Simulation summary

Sr(PF6)F in P-1 by r2SCAN -> mean electron effective mass 0.62 electron masses
Ba10(PO4)6S in P-3, holes by r2SCAN + spin-orbit coupling (remark: The holes are so heavy that they may hop rather than move in bands, which the calculation assumes) -> highest power factor over relaxation time (300 K) 2.2 ×10¹⁰ W/(m K² s), highest power factor over relaxation time (600 K) 1.4 ×10¹⁰ W/(m K² s), highest power factor over relaxation time (900 K) 0.95 ×10¹⁰ W/(m K² s)
Ag₂HfF₆ in P6̄2m, hexagonal, point defect Hᵢ by r2SCAN with HSE06 band edges -> zero phonon line (hole capture at charge -1) 3.01 eV, relaxation energy (hole capture at charge -1) 1.13 eV, mean phonon energy (hole capture at charge -1) 31 meV, lower bound on the Huang Rhys factor (hole capture at charge -1) 36.4, emission peak if radiative (hole capture at charge -1) 1.88 eV
Hf₂MoFe in Fm3̄m, cubic by LDA -> lowest optical phonon at the zone centre (negative if imaginary) 157.2 cm⁻¹
Co₂AlSi in P4/mmm, tetragonal by r2SCAN -> magnetisation 0.33 T, spin polarisation at Fermi level 54 %
CaPdAs₂ in Cmcm, orthorhombic by r2SCAN -> interband ε2 (0.5 eV) 7.1, interband ε2 (0.75 eV) 4.2, interband ε2 (1 eV) 10, interband ε2 (1.25 eV) 17, interband ε2 (1.5 eV) 14, interband ε2 (2 eV) 12
Ag₄ZnAl₃ in I4/mmm, tetragonal by r2SCAN -> colour CIELAB (L*) 90, colour CIELAB (a*) 1, colour CIELAB (b*) 3, colour CIELAB (C*) 4
Al₇B₁₆ in Pmmm, orthorhombic, spin polarization neglected by r2SCAN -> density 3.01 g/cm³, cohesive energy 5.44 eV/atom, states at Fermi level 0.104 per eV per atom